Sc<sub>4</sub>As<sub>3</sub> (I-43d)
functional: r²SCAN
mean spins with what they induce (Sc): 0.64 μB